Computed values

r2SCAN meta-GGA gives Ca2Mg3Pt2 (space group C2/m) a ħω_p (intraband, unscreened) of 4.61 eV, a lowest unscreened intraband plasma energy over electric-field directions of 4.14 eV, a lowest plasmon excitation energy of 9.11 eV, a negative of the ratio of the real to the imaginary part of the permittivity at 633 nm of 1.3, a total solar absorptance of an opaque surface of 32 % and a luminous transmittance of a 10 nm thick film of 44 %.

r2SCAN meta-GGA predicts that Sr2PdPt3As4 (space group P-4m2) has a ħω_p (intraband, unscreened) of 3.97 eV, a lowest unscreened intraband plasma energy over electric-field directions of 2.57 eV, a lowest plasmon excitation energy of 15.01 eV, a negative of the ratio of the real to the imaginary part of the permittivity at 633 nm of 0.65, a total solar absorptance of an opaque surface of 43 % and a luminous transmittance of a 10 nm thick film of 47 %.

r2SCAN meta-GGA predicts that GdMn12 (space group Imm2) has a ħω_p (intraband, unscreened) of 1.20 eV, a lowest unscreened intraband plasma energy over electric-field directions of 0.80 eV, a lowest plasmon excitation energy of 13.14 eV, a total solar absorptance of an opaque surface of 47 %, a luminous transmittance of a 10 nm thick film of 28 % and a width of the energy range where the principal components of Re ε differ in sign of 0.00 eV.

r2SCAN meta-GGA gives YIrGa4 (space group Cmcm) a ħω_p (intraband, unscreened) of 4.70 eV, a lowest unscreened intraband plasma energy over electric-field directions of 3.46 eV, a lowest plasmon excitation energy of 14.93 eV, a negative of the ratio of the real to the imaginary part of the permittivity at 633 nm of 0.07, a total solar absorptance of an opaque surface of 38 % and a luminous transmittance of a 10 nm thick film of 20 %.